formula & symmetry & method & result \\
\hline
YScPtAu & P4mm & r²SCAN & distance to the convex hull 60 meV/atom; cohesive energy 5.39 eV per atom; density of states at the Fermi energy 0.69 per eV per atom; bare Sommerfeld coefficient 6.48 mJ/(mol K²); mass density 10.77 g cm⁻³; formation energy per atom including spin-orbit coupling -1.083 eV per atom \\
BaAuAl$_{2}$Si & I4mm & r²SCAN & distance to the convex hull 0.0 meV/atom; cohesive energy 4.01 eV per atom; density of states at the Fermi energy 0.30 per eV per atom; bare Sommerfeld coefficient 3.55 mJ/(mol K²); mass density 6.34 g cm⁻³; formation energy per atom including spin-orbit coupling -0.573 eV per atom \\
VFeCo4Ga2 & R-3m & r²SCAN & distance to the convex hull 7 meV/atom; cohesive energy 4.52 eV per atom; density of states at the Fermi energy 0.25 per eV per atom; bare Sommerfeld coefficient 4.72 mJ/(mol K²); mass density 8.58 g cm⁻³ \\
Ba3Sr6Ca & P21/m & r²SCAN & distance to the convex hull 0.0 meV/atom; cohesive energy 1.93 eV per atom; density of states at the Fermi energy 0.46 per eV per atom; bare Sommerfeld coefficient 10.8 mJ/(mol K²); mass density 2.81 g cm⁻³ \\
ZnRh5Fe2B2 & P4/mbm & r²SCAN & distance to the convex hull 30 meV/atom; cohesive energy 5.40 eV per atom; density of states at the Fermi energy 0.35 per eV per atom; bare Sommerfeld coefficient 8.2 mJ/(mol K²); mass density 9.72 g cm⁻³ \\
Tl$_{2}$FeHfO$_{6}$ & R3 & r2SCAN+U & distance to the convex hull 141 meV/atom; density of states at the Fermi energy 0.12 per eV per atom; bare Sommerfeld coefficient 2.9 mJ/(mol K²); mass density 9.64 g cm⁻³; formation energy per atom including spin-orbit coupling -1.816 eV per atom \\
BaPdZn & P-6m2 & r²SCAN & distance to the convex hull 7 meV/atom; cohesive energy 3.08 eV per atom; density of states at the Fermi energy 0.43 per eV per atom; bare Sommerfeld coefficient 3.06 mJ/(mol K²); mass density 6.43 g cm⁻³ \\
YNpAs$_{2}$ & P4/mmm & r²SCAN & distance to the convex hull 15 meV/atom; cohesive energy 5.18 eV per atom; density of states at the Fermi energy 0.17 per eV per atom; bare Sommerfeld coefficient 1.60 mJ/(mol K²); mass density 7.73 g cm⁻³; formation energy per atom including spin-orbit coupling -1.560 eV per atom \\
SrLaAg$_{2}$ & Fm-3m & r²SCAN & distance to the convex hull 34 meV/atom; cohesive energy 3.11 eV per atom; density of states at the Fermi energy 0.80 per eV per atom; bare Sommerfeld coefficient 7.52 mJ/(mol K²); mass density 6.50 g cm⁻³ \\
Nb$_{4}$V$_{2}$C$_{3}$As$_{3}$ & C2/c & r²SCAN & distance to the convex hull 40 meV/atom; cohesive energy 6.23 eV per atom; density of states at the Fermi energy 0.40 per eV per atom; bare Sommerfeld coefficient 11.3 mJ/(mol K²); mass density 7.50 g cm⁻³ \\
La$_{3}$Ru$_{2}$Cu & P4/mmm & r²SCAN & distance to the convex hull 108 meV/atom; cohesive energy 4.86 eV per atom; density of states at the Fermi energy 0.40 per eV per atom; bare Sommerfeld coefficient 5.70 mJ/(mol K²); mass density 8.20 g cm⁻³ \\
Sb4Se3 & R-3m & r2SCAN+rVV10 & distance to the convex hull 21 meV/atom; cohesive energy 2.94 eV per atom; density of states at the Fermi energy 0.02 per eV per atom; bare Sommerfeld coefficient 0.35 mJ/(mol K²); mass density 6.04 g cm⁻³; formation energy per atom including spin-orbit coupling -0.180 eV per atom \\
Sr$_{2}$Pt$_{4}$AgZn$_{3}$ & P-4m2 & r²SCAN & distance to the convex hull 74 meV/atom; cohesive energy 4.02 eV per atom; density of states at the Fermi energy 0.20 per eV per atom; bare Sommerfeld coefficient 4.7 mJ/(mol K²); mass density 10.58 g cm⁻³; formation energy per atom including spin-orbit coupling -0.624 eV per atom \\
Ag$_{2}$ScF$_{6}$ & Pnnm & r²SCAN & distance to the convex hull 69 meV/atom; cohesive energy 4.20 eV per atom; density of states at the Fermi energy 0.10 per eV per atom; bare Sommerfeld coefficient 2.16 mJ/(mol K²); mass density 4.27 g cm⁻³ \\
Fe$_{5}$B$_{3}$ & I4/mcm & r²SCAN & distance to the convex hull 12 meV/atom; cohesive energy 5.48 eV per atom; density of states at the Fermi energy 0.46 per eV per atom; bare Sommerfeld coefficient 8.56 mJ/(mol K²); mass density 7.22 g cm⁻³ \\
Sc2ZnGa & P4/mmm & r²SCAN & distance to the convex hull 14 meV/atom; cohesive energy 3.64 eV per atom; density of states at the Fermi energy 0.62 per eV per atom; bare Sommerfeld coefficient 5.84 mJ/(mol K²); mass density 5.05 g cm⁻³ \\
Zr$_{3}$Pd$_{2}$PtIn$_{3}$ & P-62m & r²SCAN & distance to the convex hull 40 meV/atom; cohesive energy 4.97 eV per atom; density of states at the Fermi energy 0.32 per eV per atom; bare Sommerfeld coefficient 6.84 mJ/(mol K²); mass density 9.68 g cm⁻³; formation energy per atom including spin-orbit coupling -0.731 eV per atom \\
Re2C & P63/mmc & r²SCAN & distance to the convex hull 0.0 meV/atom; cohesive energy 7.65 eV per atom; density of states at the Fermi energy 0.24 per eV per atom; bare Sommerfeld coefficient 1.68 mJ/(mol K²); mass density 18.48 g cm⁻³; formation energy per atom including spin-orbit coupling -0.052 eV per atom \\
SrLa$_{3}$Cu$_{2}$O$_{8}$ & Amm2 & r²SCAN & distance to the convex hull 9 meV/atom; cohesive energy 5.83 eV per atom; density of states at the Fermi energy 0.06 per eV per atom; bare Sommerfeld coefficient 2.0 mJ/(mol K²); mass density 6.77 g cm⁻³ \\
Ca$_{3}$Mg$_{2}$Rh & C2/c & r²SCAN & distance to the convex hull 86 meV/atom; cohesive energy 2.70 eV per atom; density of states at the Fermi energy 0.62 per eV per atom; bare Sommerfeld coefficient 8.82 mJ/(mol K²); mass density 2.76 g cm⁻³ \\
Sc$_{5}$Pt$_{2}$As & I4/mcm & r²SCAN & distance to the convex hull 86 meV/atom; cohesive energy 5.39 eV per atom; density of states at the Fermi energy 0.66 per eV per atom; bare Sommerfeld coefficient 12.48 mJ/(mol K²); mass density 7.15 g cm⁻³; formation energy per atom including spin-orbit coupling -1.097 eV per atom \\
Sc$_{3}$Ni$_{8}$Ga$_{4}$ & Fm-3m & r²SCAN & distance to the convex hull 19 meV/atom; cohesive energy 4.58 eV per atom; density of states at the Fermi energy 0.74 per eV per atom; bare Sommerfeld coefficient 26.2 mJ/(mol K²); mass density 7.31 g cm⁻³ \\
La$_{5}$ON$_{4}$ & Immm & r²SCAN & distance to the convex hull 2 meV/atom; cohesive energy 6.05 eV per atom; density of states at the Fermi energy 0.18 per eV per atom; bare Sommerfeld coefficient 4.2 mJ/(mol K²); mass density 6.95 g cm⁻³ \\
Hf2MoAl & Fm-3m & r²SCAN & distance to the convex hull 45 meV/atom; cohesive energy 5.76 eV per atom; density of states at the Fermi energy 0.56 per eV per atom; bare Sommerfeld coefficient 5.28 mJ/(mol K²); mass density 10.77 g cm⁻³; formation energy per atom including spin-orbit coupling -0.285 eV per atom \\